Simulation summary

Formula & Space group & Case & Method & Remark & Result \\
\hline
Ca3PdGe3 & Cmcm & - & r2SCAN & - & real part ε$_1$ of the complex permittivity for 633 nm light 2.4; Im(ε) at 633 nm 15 \\
Ca4Bi2N & I4/mmm & - & r²SCAN+rVV10 & - & ω$_p$ 2.46 eV; v$_F$,rms 3.92 ×10⁵ m/s; interconnect figure of merit ρλ 33.7 ×10⁻¹⁶ Ω m²; lowest free-carrier plasma energy 2.12 eV; Drude plasma energy (maximum over directions) 2.61 eV; product of resistivity and electron mean free path along the most favourable axis 29.8 ×10⁻¹⁶ Ω m² \\
cesium rubidium iron iodide CsRbFeI$_4$ & P$\bar{1}$ & - & r²SCAN+U+rVV10 & - & mean atomic volume 44.0 A^3/atom \\
intermetallic VCd$_3$ & Pm$\bar{3}$m & - & LAK & - & magnetization M 0.83 μB/atom \\
Zr$_2$SiN$_4$ & Pnma & - & r2SCAN & - & enthalpy of formation -1.60 eV/atom \\
CuBSSe & I2$_1$2$_1$2$_1$ & - & r2SCAN & - & direction-averaged hole mass m$_h$ (harmonic mean) 0.645 m_e \\
hafnium vanadium oxide HfVO$_4$ & C2/m & (010) slab, outermost layer HfVO$_4$, subsurface HfVO$_4$, from the bulk band edges & HSE06 & - & surface IP 6.66 eV \\
Hf$_4$GaAsN$_2$ & P$\bar{6}$m2 & - & r2SCAN & - & ε$_2$ at 0.5 eV excluding the intraband (Drude) term 55; ε$_2$ at 0.75 eV excluding the intraband (Drude) term 40; ε$_2$ at 1 eV excluding the intraband (Drude) term 36; ε$_2$ at 1.25 eV excluding the intraband (Drude) term 29; ε$_2$ at 1.5 eV excluding the intraband (Drude) term 25; ε$_2$ at 2 eV excluding the intraband (Drude) term 19 \\
Pm$_6$CrSi$_2$S$_{14}$ & P1 & - & r²SCAN shifted to the HSE06 gap & - & static index of refraction (electronic only) 2.50; high-frequency dielectric constant 6.23; 589 nm refractive index 2.66; long-wavelength birefringence 0.050; refractive-index anisotropy at 589 nm 0.109; energy at which direct absorption first reaches 1 per micrometre 1.63 eV \\
calcium beryllium chloride CaBeCl$_4$ & I4$_1$/amd & - & HSE06 & - & computed energy band gap 7.47 eV \\
tin vanadium oxide Sn$_3$VO$_5$ & P1 & - & r²SCAN+U+rVV10 & the magnetic order is undecided & highest magnetic moment on any atom 0.74 μ_B; saturation magnetic polarisation J$_s$ 0.00 T; energy gain of the FM state over the most stable alternative spin configuration 0.0 meV per magnetic atom \\
intermetallic IrPdZnSn & I$\bar{4}$m2 & Mössbauer hyperfine parameters of 119Sn & r2SCAN & - & chemical isomer shift of tin relative to SnO$_2$ or CaSnO$_3$ 1.23 mm/s; quadrupole splitting (QS) at the Sn site 0.50 mm/s; tin electric field gradient (V$_{zz}$) -6.03 ×10²¹ V/m²; η$_Q$(Sn) 0.00 \\